| Formula | Symmetry | Functional | Result |
|---|---|---|---|
| Pb₂Ge₃Se₅ | No. 166 | PBEsol | unit cell volume (hexagonal axes) 723.4 Å³; number of atoms in the cell 30; volume per atom 24.11 Å³ |
| TaMoInC | No. 164 | HSE06 | volume of the conventional unit cell (Z = 2) 119.5 Å³ |
| CdPO₂F | No. 11 | vdW-DF2 | volume of the conventional unit cell 154.6 Å³; number of formula units Z 2 |
| Fe₅Rh₄Ge | No. 12 | r2SCAN | unit-cell volume 262.8 Å³; number of atoms in the cell 20 |
| ZrAg2Au | I4/mmm | HSE06 | unit-cell volume 146.4 Å³; number of atoms in the cell 8 |
| Pb₂TaNbO₇ | No. 38 | r2SCAN | volume of the unit cell (Z = 4) 618.7 Å³; volume per atom 14.06 Å³ |
| CeCu₂Zn₃ | No. 191 | r2SCAN | cell volume 98.28 Å³; number of formula units Z 1 |
| Sc₄SbTe₃ | No. 25 | HSE06 | cell volume V 204.6 Å³; number of atoms in the cell 8 |